## γ-Si3N4 (Fd-3m), compare: structure
RPBE against the same structure relaxed again results
RPBE energy relative to the lower-energy structure reported for its trial: 170 meV/atom